Calculations on NbSI (F-43m) with r²SCAN+rVV10 yield a unit cell volume of 1224 Å³ and a number of atoms in the cell of 48. With DFT-r2SCAN, we obtain for SrCrF6 (R-3m) a volume of the conventional unit cell (hexagonal axes, Z = 3) of 299.0 Å³ and a volume per atom of 12.46 Å³. With MACE-MPA-0+D3(BJ) (machine-learned potential), we obtain for orthorhombic manganese sulfide (MnS) (Cmc2<sub>1</sub>) a volume of the conventional unit cell of 167.1 Å³ and a number of atoms in the cell of 8. With optB88-vdW, we obtain for monoclinic Ge1 O2 Zn1 (C2/m) a volume of the unit cell of 199.1 Å³, a number of formula units Z of 4 and a volume per atom of 12.45 Å³. With DFT-PBEsol, we obtain for orthorhombic Ge1 O4 Si1 (Pmmm) a cell volume V of 103.2 Å³, a number of atoms in the cell of 12 and a volume per atom of 8.603 Å³. With DFT-r2SCAN, we obtain for tetragonal Ge2 Ir2 La1 (P4/nmm) a volume of the unit cell (10 atoms) of 187.0 Å³. Calculations on RbSrRhF6 (F-43m) with DFT (LDA) yield a unit cell volume of 481.6 Å³ and a number of formula units Z of 4. With PET-MAD-S 1.6 (machine-learned potential), we obtain for tetragonal Br2 F1 Rb1 (P4/mmm) a unit cell volume of 119.8 Å³, a number of atoms in the cell of 4 and a volume per atom of 29.94 Å³. Calculations on hexagonal Hf1 Sc2 (P-6m2) with DFT-r2SCAN yield a cell volume (3 atoms) of 69.84 Å³. With PBE+D3(BJ), we obtain for hexagonal S1 Sn1 Te1 (P-6m2) a unit cell volume of 151.2 Å³ and a number of formula units Z of 2. With DFT (LDA), we obtain for trigonal S2 Se4 Ti3 (P3m1) a volume of the conventional unit cell of 172.6 Å³ and a number of formula units Z of 1. With HSE06+D3, we obtain for SbS2 (C2/m) a volume of the conventional unit cell (Z = 4) of 312.5 Å³. With DFT-r2SCAN, we obtain for Ta6GaAl (P-6m2) a cell volume V (8 atoms) of 139.6 Å³ and a volume per atom of 17.45 Å³. Calculations on Pb7GdTh8SeCl47 (P1) with r²SCAN+rVV10 yield a conventional cell volume (64 atoms) of 1796 Å³ and a volume per atom of 28.06 Å³. Calculations on rhombohedral Be11 C1 N6 (R3) with DFT-r2SCAN yield a volume of the conventional unit cell (hexagonal axes, Z = 3) of 364.5 Å³. Calculations on monoclinic F6 Fr1 K5 (C2/m) with DFT-r2SCAN yield a unit-cell volume (Z = 2) of 494.2 Å³.